Calculated properties

| formula | symmetry | theory | result |
|---|---|---|---|
| La2CoPd3As4 | P-4m2 | DFT (r2SCAN) | convex hull distance ΔE_hull 48 meV per atom; cohesive energy 4.56 eV/atom; DOS at the Fermi level 0.26 per eV per atom; bare Sommerfeld coefficient 6.1 mJ/(mol K²); volumetric mass density 8.23 g/cm³ |
| Pd2Pt4Sn | P1 | DFT (r2SCAN) | convex hull distance ΔE_hull 62 meV per atom; cohesive energy 5.10 eV/atom; DOS at the Fermi level 0.95 per eV per atom; bare Sommerfeld coefficient 15.68 mJ/(mol K²); volumetric mass density 16.71 g/cm³; formation enthalpy with spin-orbit coupling -0.199 eV/atom |
| AgPd2(PO4)2 | Fddd | DFT (r2SCAN) | convex hull distance ΔE_hull 0.0 meV per atom; cohesive energy 4.59 eV/atom; DOS at the Fermi level 0.37 per eV per atom; bare Sommerfeld coefficient 11.3 mJ/(mol K²); volumetric mass density 5.51 g/cm³ |
| CaBi3O6 | R-3 | DFT (r2SCAN) | convex hull distance ΔE_hull 93 meV per atom; cohesive energy 4.15 eV/atom; DOS at the Fermi level 0.25 per eV per atom; bare Sommerfeld coefficient 5.9 mJ/(mol K²); volumetric mass density 7.90 g/cm³; formation enthalpy with spin-orbit coupling -1.419 eV/atom |
| CaCoP | P213 | DFT (r2SCAN) | convex hull distance ΔE_hull 111 meV per atom; cohesive energy 4.20 eV/atom; DOS at the Fermi level 0.27 per eV per atom; bare Sommerfeld coefficient 1.89 mJ/(mol K²); volumetric mass density 4.15 g/cm³ |
| Ta2Ru3Pt3 | Pmmm | DFT (r2SCAN) | convex hull distance ΔE_hull 0.0 meV per atom; cohesive energy 7.08 eV/atom; DOS at the Fermi level 0.41 per eV per atom; bare Sommerfeld coefficient 7.68 mJ/(mol K²); volumetric mass density 17.41 g/cm³; formation enthalpy with spin-orbit coupling -0.598 eV/atom |
| C36 TiCo2 | P63/mmc | DFT (r2SCAN) | convex hull distance ΔE_hull 50 meV per atom; cohesive energy 4.93 eV/atom; DOS at the Fermi level 0.93 per eV per atom; bare Sommerfeld coefficient 6.60 mJ/(mol K²); volumetric mass density 7.37 g/cm³ |
| Hf2MnGa3 | P63/mmc | DFT (r2SCAN) | convex hull distance ΔE_hull 20 meV per atom; cohesive energy 4.55 eV/atom; DOS at the Fermi level 0.45 per eV per atom; bare Sommerfeld coefficient 6.36 mJ/(mol K²); volumetric mass density 10.43 g/cm³; formation enthalpy with spin-orbit coupling -0.468 eV/atom |
| Sc3Ga4Al2 | C2/m | DFT (r2SCAN) | convex hull distance ΔE_hull 10 meV per atom; cohesive energy 4.00 eV/atom; DOS at the Fermi level 0.35 per eV per atom; bare Sommerfeld coefficient 7.47 mJ/(mol K²); volumetric mass density 4.88 g/cm³ |
| CaMg3Ni8 | R3m | DFT (r2SCAN) | convex hull distance ΔE_hull 11 meV per atom; cohesive energy 3.85 eV/atom; DOS at the Fermi level 0.76 per eV per atom; bare Sommerfeld coefficient 21.6 mJ/(mol K²); volumetric mass density 6.02 g/cm³ |
| Pu7PBr12 | R-3 | r2SCAN+U | convex hull distance ΔE_hull 0.0 meV per atom; DOS at the Fermi level 0.80 per eV per atom; bare Sommerfeld coefficient 37.6 mJ/(mol K²); volumetric mass density 6.42 g/cm³; Fermi-level density of states g(E_F) in the presence of SOC 0.76 per eV per atom |
| Y4SiTeSe2 | P2/m | r2SCAN+rVV10 | convex hull distance ΔE_hull 33 meV per atom; cohesive energy 5.47 eV/atom; DOS at the Fermi level 0.33 per eV per atom; bare Sommerfeld coefficient 6.24 mJ/(mol K²); volumetric mass density 5.45 g/cm³; formation enthalpy with spin-orbit coupling -1.702 eV/atom |
| YPd2Zn2 | P21/m | DFT (r2SCAN) | convex hull distance ΔE_hull 73 meV per atom; cohesive energy 3.71 eV/atom; DOS at the Fermi level 0.47 per eV per atom; bare Sommerfeld coefficient 5.60 mJ/(mol K²); volumetric mass density 8.10 g/cm³ |
| TaWSi4 | C2/m | DFT (r2SCAN) | convex hull distance ΔE_hull 38 meV per atom; cohesive energy 6.11 eV/atom; DOS at the Fermi level 0.23 per eV per atom; bare Sommerfeld coefficient 3.18 mJ/(mol K²); volumetric mass density 9.47 g/cm³; formation enthalpy with spin-orbit coupling -0.336 eV/atom |
| CaLa2Te3 | P-3m1 | r2SCAN+rVV10 | convex hull distance ΔE_hull 16 meV per atom; cohesive energy 4.89 eV/atom; DOS at the Fermi level 0.47 per eV per atom; bare Sommerfeld coefficient 6.60 mJ/(mol K²); volumetric mass density 5.85 g/cm³; formation enthalpy with spin-orbit coupling -1.848 eV/atom |
| CoCrGeO6 | P42nm | r2SCAN+U | convex hull distance ΔE_hull 98 meV per atom; DOS at the Fermi level 0.09 per eV per atom; bare Sommerfeld coefficient 1.89 mJ/(mol K²); volumetric mass density 5.66 g/cm³ |